r2SCAN predicts that CoPt3Si4 [Pm, #6] has a conventional cell volume (8 atoms) of 113.0 Å³.

PBEsol gives VReFe4 [F-43m] a unit cell volume of 271.4 Å³ and a number of atoms in the cell of 24.

MACE-MPA-0+D3(BJ) (machine-learned potential) predicts that GaS [P6_3mc, #186] has a conventional cell volume of 353.2 Å³, a number of formula units Z of 8 and a volume per atom of 22.08 Å³.

r2SCAN gives RbFe2S3 [Cmcm, #63] a cell volume V (24 atoms) of 580.6 Å³.

r²SCAN+rVV10 gives KGaSb3As [Pnma] a volume of the unit cell (Z = 4) of 722.4 Å³ and a volume per atom of 30.10 Å³.

r2SCAN predicts that CuNi3O7 [P-1, #2] has a conventional cell volume of 213.0 Å³ and a number of atoms in the cell of 22.

PET-OMat-S (machine-learned potential) predicts that KNa [Pm-3m, #221] has a unit cell volume (2 atoms) of 108.2 Å³ and a volume per atom of 54.09 Å³.

PBEsol predicts that LiO [P-6m2, #187] has a unit cell volume (4 atoms) of 32.80 Å³.

r2SCAN gives Mo2P3 [Cmc2_1, #36] a unit-cell volume (Z = 4) of 294.8 Å³ and a volume per atom of 14.74 Å³.

B3LYP predicts that Sr2SnSe5 [P2_12_12, #18] has a cell volume V (64 atoms) of 1889 Å³.

PBEsol gives In6PAs4Sb [Pmm2, #25] a unit cell volume (12 atoms) of 345.2 Å³.

HSE06 predicts that KScSe2 [R-3m, #166] has a cell volume (hexagonal axes, Z = 3) of 313.9 Å³.

HSE06+D3(BJ) predicts that ZnS [R-3m, #166] has a unit cell volume (hexagonal axes) of 234.4 Å³, a number of atoms in the cell of 12 and a volume per atom of 19.53 Å³.

r2SCAN gives ZrTiNbN3 [P312] a unit cell volume (12 atoms) of 132.8 Å³.

B3LYP predicts that scheelite-type KIO4 has a cell volume V (24 atoms) of 441.8 Å³.

BEEF-vdW predicts that LiF has a volume of the unit cell (8 atoms) of 68.32 Å³.